compound & space group & system & theory & lowest optical phonon at the zone centre (negative if imaginary) [cm⁻¹] \\
\hline
PdSe$_{2}$Br$_{6}$ & P$\bar{1}$ & external pressure of 4 GPa & r2SCAN+D3(BJ) & 50.32 \\
AlCrO$_{2}$Cl$_{2}$ & Pmm2 & - & r2SCAN+D3(BJ) & 107.8 \\